DFT results

Compound & Space group & Theory & Remark & Result \\
\hline
K2SO4 & C2/m & DFT (PBE) & - & net magnetisation per formula unit 0.00 μB \\
KPbCeCl6 & P-31c & r2SCAN+U & - & magnetic moment 1.00 μB/formula unit \\
Sr3Ni6As4P2 & Immm, #71 & r2SCAN meta-GGA & - & net moment 0.00 μB/formula unit \\
intermetallic ScPdGa4 & Cmcm, #63 & r2SCAN meta-GGA & - & net moment per formula unit 0.00 μB \\
intermetallic Ti8Al & Cmcm, #63 & r2SCAN meta-GGA & - & total magnetic moment 0.00 μB per formula unit \\
manganese tin sulfide Mn2SnS4 & Cmmm, #65 & DFT (PBEsol) & - & total magnetic moment 0.00 μB per formula unit \\
intermetallic Fe3Pt4Al & Pmmm, #47 & DFT (PBEsol) & - & total magnetic moment per formula unit 9.58 μB \\
rhombohedral FeF3 & R-3c & r2SCAN+U & - & magnetic moment 0.00 μB per formula unit \\
rock-salt barium monotelluride & - & r2SCAN meta-GGA & - & total magnetic moment 0.00 μB per formula unit \\
terbium zinc germanide Tb4Zn5Ge6 & Cmc21, #36 & r2SCAN meta-GGA & 4f moments left out & net moment per formula unit 0.00 μB \\
TiV2S3Se3 & P3m1, #156 & rVV10 & another spin order may be lower & magnetic moment per formula unit 1.94 μB \\
UCo2Ge2 & I4/mmm & PBEsol+SOC & doubtful: the cells may be in different spin or electronic states, so their differences needn't come from the stated change & net moment per formula unit 0.02 μB \\
Pt2Fe3 & Immm & DFT (PBE) & another spin order may be lower & total spin moment 9.21 μB per formula unit \\
beryllium platinum selenide BePtSe2 & P42/mmc, #131 & r2SCAN meta-GGA & - & net moment 0.00 μB/formula unit \\
Ta2BC & Cmcm & r2SCAN meta-GGA & - & magnetic moment 0.00 μB per formula unit \\
intermetallic ScNbNi2Sn2 & I-42d, #122 & DFT (PBE) & - & net moment 0.00 μB/formula unit \\
Pb3O2I2 & C2/m, #12 & r2SCAN+rVV10 & - & net moment 0.00 μB/formula unit \\
hafnium zirconium carbide HfZr5C5 & Cm, #8 & r2SCAN meta-GGA & - & net moment per formula unit 0.00 μB \\
cesium lithium rhenium oxide Cs2Li4ReO6 & P-3m1, #164 & TASK & another spin order may be lower & net magnetisation per formula unit 1.00 μB \\
intermetallic Fe3CoNi & Cmcm, #63 & HSE06 hybrid DFT & doubtful: it relaxed to a cell whose proportions differ from the given one's by over 8%; another spin order may be lower & magnetic moment 11.83 μB per formula unit \\
nickel palladium nitride Ni6Pd2N & Fm-3m, #225 & r2SCAN meta-GGA & - & net magnetic moment 4.52 μB/formula unit \\
WMn2Pt & P4/mmm & WC & another spin order may be lower & net magnetic moment 2.01 μB/formula unit \\
intermetallic YFeGa4 & P21/m, #11 & r2SCAN meta-GGA & - & magnetic moment 0.00 μB/formula unit \\
intermetallic Y3Ni8Ir & R-3m, #166 & r2SCAN meta-GGA & - & magnetic moment 2.22 μB per formula unit \\